## P-3m1 Cs2PtC2(11-20)/P4_2/mnm MgF2(101) heterostructure
r²SCAN+rVV10 with HSE06 band edges results
valence band offset Ev(Cs2PtC2) − Ev(MgF2): 6.48 eV
conduction band offset Ec(Cs2PtC2) − Ec(MgF2): -1.64 eV

## orthorhombic Y7In3N2 (space group Cmmm)
r²SCAN results
4d orbital population per Y atom (occupied states): 1.9
barycentre of the filled part of the Y 4d band referenced to the Fermi energy: -2.16 eV
5s orbital population per In atom (occupied states): 1.1
barycentre of the filled part of the In 5s band referenced to the Fermi energy: -5.78 eV
5p orbital population per In atom (occupied states): 2.5
barycentre of the filled part of the In 5p band referenced to the Fermi energy: -1.76 eV

## orthorhombic La2Pt3Zn5 (space group Ibam)
r²SCAN results
zz component of the La electric-field-gradient tensor in its principal axis system: 6.15 ×10²¹ V/m²
La NQCC (absolute value): 30.6 MHz
highest nuclear quadrupole resonance frequency of lanthanum: 6.53 MHz

## YWN3 (space group R3c)
TM results
calculated band-gap energy: 1.70 eV

## ZrVO4 (space group P2/c)
HSE results
net magnetization: 0.00 μB per atom

## cubic ScPd2Cu (space group Fm-3m)
r²SCAN results
free-carrier plasma frequency: 5.78 eV
rms electron group velocity at EF: 5.68 ×10⁵ m/s
interconnect figure of merit ρλ: 8.81 ×10⁻¹⁶ Ω m²

## orthorhombic FeB (space group Cmcm)
r²SCAN results
magnetic Curie temperature: 850 K
mean-field estimate of the ordering temperature: 1160 K
Curie–Weiss θ: 1160 K
magnon band width: 568 meV
measured: FeB (FeB type, Pnma): Curie temperature = 598 K (bulk magnetic measurements); FeB (Pnma): Curie-Weiss temperature = 625 K

## Fd-3m Bi2Ir2O7(100) on Pm-3m AuZn(100)
r²SCAN+rVV10 results
W_sep: 2.58 J/m²
shortest interatomic distance across the interface: 1.90 Å
work function of Bi2Ir2O7 minus that of AuZn: -0.112 eV

## AlB2-type LuB2 (space group P6/mmm)
r²SCAN results
current spin polarization (I_maj − I_min)/(I_maj + I_min): 0.00 %
minimum plasma energy ħω_p over all directions: 5.67 eV
maximum plasma frequency over all directions: 5.93 eV
resistivity scaling figure of merit ρ0 × λ: 10.9 10⁻¹⁶ Ω m²
minimum ρλ over the transport axes: 10.3 10⁻¹⁶ Ω m²
ρλ figure of merit along the least favorable axis: 12.4 10⁻¹⁶ Ω m²

## rhombohedral In3Se2S2 (space group R3m), neutral S vacancy (VS) (site 1 of 2), periodic cell with 28 atoms
r²SCAN results
electronic DOS in a window of about ±0.4 eV centered on the Fermi energy: 0.215 states/eV per atom

## orthorhombic Ba2AuP3 (space group Fmmm)
r²SCAN+rVV10 results
net magnetization: 0.00 μB per atom

## CaMnSnO4 (space group Imma)
r²SCAN+U results
modulus of rigidity (G): 53 GPa
Young's modulus (Y): 139 GPa

## Sr2FeOsO6 (space group Fm-3m)
r²SCAN+SOC results
orbital contribution to the Fe magnetic moment with spins oriented along the c axis: 0.045 Bohr magnetons

## X2 phase Y2SiO5, +1.5% biaxial strain in (010), no Poisson relaxation
r²SCAN results
conduction-band effective mass: 0.58 m₀

## cubic ordered Mg0.125Cd0.875Te (space group F-43m), electrons
HSE06+SOC results
(S²σ/τ)_max at T = 300 K: 1.3 ×10¹⁰ W/(m K² s)
(S²σ/τ)_max at T = 600 K: 3.6 ×10¹⁰ W/(m K² s)
(S²σ/τ)_max at T = 900 K: 6.4 ×10¹⁰ W/(m K² s)

## monoclinic Zn3(PO4)2 (space group C2/c)
r²SCAN+rVV10 results
formation energy per atom: -2.16 eV/atom
measured: Zn3(PO4)2 (phase not stated): formation enthalpy = -2892 kJ/mol (298 K)

## orthorhombic Na3Br2Cl (space group Immm)
HSE results
calculated minimum direct band gap: 5.66 eV
calculated band gap including spin-orbit coupling: 5.54 eV
calculated minimum direct band gap with spin-orbit coupling: 5.54 eV

## triclinic Na2InNpCl8 (space group P-1)
r²SCAN+rVV10 results
energy above the convex hull: 62 meV per atom
atomization energy per atom: 3.68 eV/atom
crystal density: 3.55 g cm⁻³
formation energy E_f calculated with spin–orbit coupling (SOC): -1.967 eV/atom

## monoclinic Mg2Te2O7 (space group Cm), Cl replacing O (ClO), 4b site (0.39, 0.19, 0.68), in equilibrium with the compound's decomposition products
r²SCAN with HSE06 band edges results
formation energy with the Fermi level at midgap: 2.14 eV

## orthorhombic CaRhZn (space group Pnma), (1 1 0) face, film 11.1 angstroms in thickness
PET-OMAD-S (machine-learned potential) results
surface energy σ: 1.26 J/m²

## trigonal SrTmNpO6 (space group P-31c)
r²SCAN results
remark: 4f levels left out
energy above the convex hull: 93 meV per atom
crystal density: 6.83 g cm⁻³

## triclinic ordered Hf0.75Ti0.25O2 (space group P-1)
r²SCAN with HSE06 band edges results
remark: only lower bounds
p-type pinning level above the valence band edge: 1.04 eV
n-type doping limit (E_CBM − EF): -0.13 eV

## cubic TaRuCoAl (space group F-43m)
MACE-MPA-0 (machine-learned potential) results
VRH shear modulus G: 87.49 GPa
Hill-averaged Young's modulus: 234.8 GPa
elastic modulus C11: 313.7 GPa
elastic modulus C12: 213.7 GPa
elastic modulus C44: 127.3 GPa
maximum zone-centre vibrational frequency of the computational cell: 305.7 cm-1

## monoclinic NiPt (space group Pm)
r²SCAN results
total spin magnetization with SOC: 1.19 μB per formula unit